Computed values

With DFT-LDA, we obtain for a 2D slab of rhombohedral PbGeCTe (R3m) (1 layer) a cleavage energy Ecl of 0.40 J/m^2.